Task: estimate the DFT (r2SCAN) result for tetragonal RuPt3 (P4/mmm).
Answer: total spin moment 0.00 μB per formula unit